{"formula": "Fe2NiPb", "sg": "F-43m", "xc": "DFT-HSE06", "remark": "another spin order may be lower", "total spin moment per formula unit [μB]": 6.24}
{"formula": "CsVBr₃", "sg": "P6₃/mmc", "xc": "r2SCAN+rVV10", "net magnetic moment per formula unit [μB]": 0.00}